Simulation summary

HSE06 gives Ag16SnGe7O24 (P1, triclinic) a volume of the conventional unit cell of 715.7 Å³ and a number of formula units Z of 1. HSE06 predicts that Ag4CuBr5 (R3m, rhombohedral) has a volume of the conventional unit cell (hexagonal axes, 30 atoms) of 884.1 Å³ and a volume per atom of 29.47 Å³.